formula & symmetry & system & method & remark & result & experiment \\
\hline
Mn$_3$P$_2$ (trimanganese diphosphide) & C2/m, No. 12 & - & r2SCAN & - & calculated band gap 0.00 eV & - \\
PtHfS$_2$ & R-3m, No. 166 & - & r2SCAN+SOC & - & density of states within about 0.2 eV of the Fermi level 0.611 states/eV per atom; mean Fermi velocity 3.199 10⁵ m/s & - \\
W$_5$V$_4$O$_{25}$ & I-4, No. 82 & - & r2SCAN+U & - & electronic permittivity 5.48; lowest optical vibration -58 cm⁻¹; highest vibration at Γ, with the longitudinal shift 1068 cm⁻¹; largest principal refractive index 2.34; largest principal Born charge of W 11.96 e & - \\
C14H11NO4S & P-1 & - & HSE06 & - & calculated band gap 3.32 eV & - \\
NpPS & Cm & - & r2SCAN & - & states at the Fermi level per eV per atom of its element (Np 6d) 0.041; states at the Fermi level per eV per atom of its element (Np 5f) 0.31; states at the Fermi level per eV per atom of its element (P 3p) 0.085; states at the Fermi level per eV per atom of its element (S 3p) 0.032 & - \\
hexagonal Zr$_3$Al$_3$C$_5$(0001) on top of tetragonal SrHCl(001) & - & - & r2SCAN+rVV10 & - & shortest distance across 2.48 Å; interface dipole 0.0241 eV & - \\
amorphous 38.5ZnO–37.3SnO$_2$–18In$_2$O$_3$–6.2Ga$_2$O$_3$ (mol%) & - & - & r2SCAN+rVV10 & a learned potential made the glass & harmonic heat capacity (500 K) 0.469 J/(g K); harmonic heat capacity (600 K) 0.483 J/(g K) & - \\
Zn$_3$CaSeTe$_3$ & R3m, No. 160 & - & LDA & doubtful: the cell is unstable against strain in DFT & elastic constant C11 73.92 GPa; elastic constant C12 38.89 GPa; elastic constant C13 31.81 GPa; elastic constant C33 88.77 GPa; elastic constant C44 -13.85 GPa & - \\
FePbTeO6 & P-31c & - & PET-OMat-S (machine-learned potential) & doubtful: it relaxed to a cell whose proportions differ from the given one's by over 8% & volume 13.6 Å³ per atom & - \\
V$_4$O$_9$ & Cmmm, No. 65 & - & r2SCAN+U & - & mean electron effective mass 1.20 electron masses & - \\
MoZrN$_2$(10-10) surface & P31m, No. 157 & 15.1 Å thick film & SCAN+rVV10 & - & work function 3.55 eV & - \\
Ga$_5$Ca$_2$Ge & Cmcm, No. 63 & - & r2SCAN & - & permittivity at 633 nm (ε1) 3.5; permittivity at 633 nm (ε2) 30 & - \\
GaNi$_3$Ca$_4$ & Pmm2, No. 25 & - & r2SCAN & - & states at the Fermi level per eV per atom of its element (Ca 3d) 0.32; states at the Fermi level per eV per atom of its element (Ni 3d) 0.57; states at the Fermi level per eV per atom of its element (Ga 4s) 0.022; states at the Fermi level per eV per atom of its element (Ga 4p) 0.75 & - \\
MnSi2 & I4/mmm & - & r2SCAN & - & elastic constant (C11) 262 GPa; elastic constant (C12) 133 GPa; elastic constant (C13) 86.5 GPa; elastic constant (C33) 466 GPa; elastic constant (C44) 187 GPa; elastic constant (C66) 156 GPa & - \\
C$_2$H$_5$CdN$_3$O$_5$S & P-1, No. 2 & - & r2SCAN+rVV10 & - & elastic constant (C45) -6.6 GPa; elastic constant (C46) -2.1 GPa; elastic constant (C56) -3.2 GPa & - \\
RhFeBaP$_2$ & I-4m2, No. 119 & - & LDA & - & density of states within about 0.2 eV of the Fermi level 0.455 states/eV per atom & - \\
AmAg$_3$S$_3$ & R-3, No. 148 & - & r2SCAN & - & band centre from the Fermi level (filled shells, S 3p) -3.28 eV & - \\
K$_2$NiF$_6$ (dipotassium hexafluoronickelate) & Fm-3m, No. 225 & - & r2SCAN+U & - & calculated least direct gap 2.95 eV & - \\
Al$_3$Cu$_4$ & R3, No. 146 & - & rev-vdW-DF2 & - & calculated band gap 0.00 eV & Al3Cu4 (monoclinic): band gap 0 eV (metallic, no gap) \\
PaAg$_3$Rb$_2$Br$_{12}$ & R-3m, No. 166 & - & r2SCAN+rVV10 & - & plasma frequency 0.42 eV; rms Fermi velocity 2.50 ×10⁵ m/s; resistivity times mean free path 751 ×10⁻¹⁶ Ω m²; lowest plasma frequency 0.02 eV; highest plasma frequency 0.51 eV; resistivity times mean free path along best axis 501 ×10⁻¹⁶ Ω m² & - \\
Mg2Cd3TeS4 & I-4m2 & Li on Mg's site, in the growth that favours it most & r2SCAN+rVV10 with HSE06 band edges & - & formation energy with Fermi level at valence band top (charge 0) 0.77 eV; formation energy with Fermi level at valence band top (charge -1) 0.88 eV & - \\
Zr$_2$HfS$_6$ & P-31m, No. 162 & - & rev-vdW-DF2 & - & shear modulus (Hill average) 26.47 GPa; Young's modulus (Hill average) 64.35 GPa; elastic constant C11 137.6 GPa; elastic constant C12 26.66 GPa; elastic constant C13 8.49 GPa & - \\
C$_{14}$H$_6$Ag$_2$N$_2$NiO$_{10}$ & P-1, No. 2 & - & r2SCAN+rVV10 & - & electron mass within layers 5.7 m_e; electron density of states mass 3.6 m_e; effective density of conduction states at 300 K 1.7e+20 per cm³; distance to the next conduction band of its spin 0.07 eV; hole mass 4.1 m_e; hole mass within layers 3.0 m_e & - \\
hexagonal tungsten silicide & P6$_2$22, No. 180 & - & r2SCAN's bands fitted to HSE06's (with spin-orbit coupling) & - & band gap of the bands used, in HSE06 with spin-orbit coupling, negative for an overlap 0.41 eV & - \\
MnCuF$_6$ & R-3, No. 148 & - & HSE06 & - & sizes of the largest moments within atomic spheres (Mn) 2.54 μB; sizes of the largest moments within atomic spheres (Cu) 0.85 μB & - \\
PtTiO$_4$ & I4$_1$md, No. 109 & - & BEEF-vdW & - & hole mass (harmonic mean over directions) 1.482 m_e & - \\
Ti5O2 & C2/c & (301) surface, ending in Ti5O2 over Ti5O2 & r2SCAN & - & surface energy 2.24 J/m² & - \\
hexagonal Sc3In & P63/mmc & - & HSE06 & - & Debye temperature 367 K & Debye temperature 343 K (from elastic constants, sound velocity) \\
trigonal Ag$_2$F(10-10) on top of cubic Rb$_2$S(110) & - & - & r2SCAN+rVV10 & this method failed a lab check: work of separation & work of separation 1.21 J/m² & - \\
Ga$_{12}$PoS$_{11}$ & P321, No. 150 & - & HSE06+D3 & - & net magnetic moment 0.00 μB per atom & - \\
AgAuZr$_2$ & I4/mmm, No. 139 & - & PBEsol & - & resistivity at 300 K 20.7 μΩ cm & - \\
Co$_2$SeO$_3$F$_2$ & Pnma, No. 62 & - & HSE06 & - & sizes of the largest moments within atomic spheres (Co) 2.64 μB & - \\